With r²SCAN+rVV10, we obtain for RbBaBiBr2 [P4/nmm] a net spin moment of 0.00 μB/atom.
With WC, we obtain for hexagonal YLuCo6B4 [P6/mmm] a density of electronic states g(E) within roughly 0.4 eV on either side of the Fermi level of 0.637 states/eV per atom.